DFT results

- Ir5V2Ti (Pbam, orthorhombic): r2SCAN+SOC spin magnetization 0.09 T
- Ni2Mn (Cmcm, orthorhombic): r2SCAN+SOC spin magnetization 1.67 T
- GaPtNi4 (Imma, orthorhombic): r2SCAN+SOC spin magnetization 0.36 T
- Pt2Rh9Co (P4/mmm, tetragonal): r2SCAN+SOC spin magnetization 0.29 T